First-principles data

Q: What does r2SCAN+rVV10 shifted to the HSE06 gap give for W3Te2Se4 (space group P-6m2)?
A: The computed absorption threshold measured from the band-gap energy is 0.54 eV, the threshold energy for direct absorption of 10 per micrometer is 1.74 eV, the direct absorption coefficient at 589 nm is 14 per μm and the ideal solar cell efficiency for a 0.5 μm thick absorber with direct absorption only is 19.4 %.

Task: estimate the r2SCAN+rVV10 shifted to the HSE06 gap result for Ba$_{2}$InAsTe$_{5}$ (space group Cmc2$_{1}$).
Answer: computed absorption threshold measured from the band-gap energy 0.34 eV, threshold energy for direct absorption of 10 per micrometer 1.90 eV, direct absorption coefficient at 589 nm 26 per μm and ideal solar cell efficiency for a 0.5 μm thick absorber with direct absorption only 22.4 %

Task: estimate the r2SCAN shifted to the HSE06 gap result for UCm$_{2}$N$_{4}$ (space group Pbam).
Answer: computed absorption threshold measured from the band-gap energy 0.48 eV, threshold energy for direct absorption of 10 per micrometer 3.02 eV, direct absorption coefficient at 589 nm 0.00 per μm and ideal solar cell efficiency for a 0.5 μm thick absorber with direct absorption only 6.3 %

Q: What does r2SCAN shifted to the HSE06 gap give for TiVS$_{3}$ (space group R-3)?
A: The computed absorption threshold measured from the band-gap energy is 0.13 eV, the threshold energy for direct absorption of 10 per micrometer is 1.26 eV, the direct absorption coefficient at 589 nm is 48 per μm and the ideal solar cell efficiency for a 0.5 μm thick absorber with direct absorption only is 28.4 %.

Task: estimate the r2SCAN shifted to the HSE06 gap result for Cr$_{2}$VSe$_{4}$ (space group C2/m).
Answer: computed absorption threshold measured from the band-gap energy 0.17 eV, threshold energy for direct absorption of 10 per micrometer 1.89 eV, direct absorption coefficient at 589 nm 23 per μm and ideal solar cell efficiency for a 0.5 μm thick absorber with direct absorption only 28.1 %

Q: What does r2SCAN+rVV10 shifted to the HSE06 gap give for BaCa$_{2}$SbAs (space group P4mm)?
A: The computed absorption threshold measured from the band-gap energy is 0.23 eV, the threshold energy for direct absorption of 10 per micrometer is 2.66 eV, the direct absorption coefficient at 589 nm is 0.00 per μm and the ideal solar cell efficiency for a 0.5 μm thick absorber with direct absorption only is 12.7 %.

Task: estimate the r2SCAN shifted to the HSE06 gap result for tantalum dioxide (space group I4$_{1}$/a).
Answer: computed absorption threshold measured from the band-gap energy 0.33 eV, threshold energy for direct absorption of 10 per micrometer 1.59 eV, direct absorption coefficient at 589 nm 36 per μm and ideal solar cell efficiency for a 0.5 μm thick absorber with direct absorption only 23.5 %

Task: estimate the r2SCAN+U shifted to the HSE06 gap result for NaAc$_{2}$WO$_{6}$ (space group R-3).
Answer: computed absorption threshold measured from the band-gap energy 0.18 eV, threshold energy for direct absorption of 10 per micrometer 4.49 eV, direct absorption coefficient at 589 nm 4.9 per μm and ideal solar cell efficiency for a 0.5 μm thick absorber with direct absorption only 9.9 %

Task: estimate the r2SCAN shifted to the HSE06 gap result for Ti2Pd2InBi (space group I-42d).
Answer: computed absorption threshold measured from the band-gap energy 0.32 eV, threshold energy for direct absorption of 10 per micrometer 1.30 eV, direct absorption coefficient at 589 nm 69 per μm and ideal solar cell efficiency for a 0.5 μm thick absorber with direct absorption only 17.0 %

Task: estimate the r2SCAN+rVV10 shifted to the HSE06 gap result for FrSrAs (space group P4/nmm).
Answer: computed absorption threshold measured from the band-gap energy 0.63 eV, threshold energy for direct absorption of 10 per micrometer 2.36 eV, direct absorption coefficient at 589 nm 3.7 per μm and ideal solar cell efficiency for a 0.5 μm thick absorber with direct absorption only 14.3 %

Task: estimate the r2SCAN+rVV10 shifted to the HSE06 gap result for HoPaS$_{4}$ (space group P2/m) (remark: 4f levels left out).
Answer: computed absorption threshold measured from the band-gap energy 0.32 eV, threshold energy for direct absorption of 10 per micrometer 3.02 eV, direct absorption coefficient at 589 nm 0.00 per μm and ideal solar cell efficiency for a 0.5 μm thick absorber with direct absorption only 7.8 %

Task: estimate the r2SCAN+U shifted to the HSE06 gap result for MgV$_{3}$O$_{6}$ (space group P1).
Answer: computed absorption threshold measured from the band-gap energy 0.24 eV, threshold energy for direct absorption of 10 per micrometer 2.00 eV, direct absorption coefficient at 589 nm 30 per μm and ideal solar cell efficiency for a 0.5 μm thick absorber with direct absorption only 20.0 %

Q: What does r2SCAN+rVV10 shifted to the HSE06 gap give for CsBr$_{4}$Cl (space group I4$_{1}$/amd)?
A: The computed absorption threshold measured from the band-gap energy is 0.00 eV, the threshold energy for direct absorption of 10 per micrometer is 2.37 eV, the direct absorption coefficient at 589 nm is 0.00 per μm and the ideal solar cell efficiency for a 0.5 μm thick absorber with direct absorption only is 15.1 %.

Task: estimate the r2SCAN+U shifted to the HSE06 gap result for Cs$_{3}$Mn$_{2}$O$_{4}$ (space group P2$_{1}$/c).
Answer: computed absorption threshold measured from the band-gap energy 0.51 eV, threshold energy for direct absorption of 10 per micrometer 4.62 eV, direct absorption coefficient at 589 nm 0.00 per μm and ideal solar cell efficiency for a 0.5 μm thick absorber with direct absorption only 3.7 %

Q: What does r2SCAN shifted to the HSE06 gap give for Rb$_{3}$YPu$_{2}$O$_{9}$ (space group P3m1)?
A: The computed absorption threshold measured from the band-gap energy is 0.35 eV, the threshold energy for direct absorption of 10 per micrometer is 2.86 eV, the direct absorption coefficient at 589 nm is 0.00 per μm and the ideal solar cell efficiency for a 0.5 μm thick absorber with direct absorption only is 5.8 %.

Q: What does r2SCAN shifted to the HSE06 gap+SOC give for Cs2PaTeI5 (space group I4mm)?
A: The computed absorption threshold measured from the band-gap energy is 0.23 eV, the threshold energy for direct absorption of 10 per micrometer is 2.99 eV, the direct absorption coefficient at 589 nm is 2.2 per μm and the ideal solar cell efficiency for a 0.5 μm thick absorber with direct absorption only is 20.8 %.

Task: estimate the r2SCAN shifted to the HSE06 gap result for skutterudite Co$_{2}$Ge$_{3}$S$_{3}$.
Answer: computed absorption threshold measured from the band-gap energy 0.27 eV, threshold energy for direct absorption of 10 per micrometer 2.27 eV, direct absorption coefficient at 589 nm 6.0 per μm and ideal solar cell efficiency for a 0.5 μm thick absorber with direct absorption only 24.7 %

Task: estimate the r2SCAN+rVV10 shifted to the HSE06 gap result for Cs$_{2}$Sb (space group Pnma).
Answer: computed absorption threshold measured from the band-gap energy 0.22 eV, threshold energy for direct absorption of 10 per micrometer 2.17 eV, direct absorption coefficient at 589 nm 6.7 per μm and ideal solar cell efficiency for a 0.5 μm thick absorber with direct absorption only 23.7 %

Q: What does r2SCAN+rVV10 shifted to the HSE06 gap give for SrLaAsSe (space group R3m)?
A: The computed absorption threshold measured from the band-gap energy is 0.35 eV, the threshold energy for direct absorption of 10 per micrometer is 2.01 eV, the direct absorption coefficient at 589 nm is 13 per μm and the ideal solar cell efficiency for a 0.5 μm thick absorber with direct absorption only is 21.3 %.

Q: What does r2SCAN+rVV10 shifted to the HSE06 gap give for RbTlHg$_{2}$Se$_{4}$ (space group I222)?
A: The computed absorption threshold measured from the band-gap energy is 0.19 eV, the threshold energy for direct absorption of 10 per micrometer is 2.72 eV, the direct absorption coefficient at 589 nm is 0.32 per μm and the ideal solar cell efficiency for a 0.5 μm thick absorber with direct absorption only is 17.3 %.

Q: What does r2SCAN+U shifted to the HSE06 gap give for Li4Cr3Sn2V3O16 (space group P1)?
A: The computed absorption threshold measured from the band-gap energy is 0.10 eV, the threshold energy for direct absorption of 10 per micrometer is 2.44 eV, the direct absorption coefficient at 589 nm is 0.00 per μm and the ideal solar cell efficiency for a 0.5 μm thick absorber with direct absorption only is 14.9 %.

Task: estimate the r2SCAN shifted to the HSE06 gap result for Eu(OH)Br (space group C2/m).
Answer: computed absorption threshold measured from the band-gap energy 0.79 eV, threshold energy for direct absorption of 10 per micrometer 3.38 eV, direct absorption coefficient at 589 nm 0.00 per μm and ideal solar cell efficiency for a 0.5 μm thick absorber with direct absorption only 6.7 %

Task: estimate the r2SCAN shifted to the HSE06 gap result for Ag3SnP7 (space group P21/m).
Answer: computed absorption threshold measured from the band-gap energy 0.37 eV, threshold energy for direct absorption of 10 per micrometer 1.92 eV, direct absorption coefficient at 589 nm 18 per μm and ideal solar cell efficiency for a 0.5 μm thick absorber with direct absorption only 22.7 %

Q: What does r2SCAN shifted to the HSE06 gap give for CePaO$_{4}$ (space group R-3m)?
A: The computed absorption threshold measured from the band-gap energy is 0.01 eV, the threshold energy for direct absorption of 10 per micrometer is 2.20 eV, the direct absorption coefficient at 589 nm is 0.00 per μm and the ideal solar cell efficiency for a 0.5 μm thick absorber with direct absorption only is 18.3 %.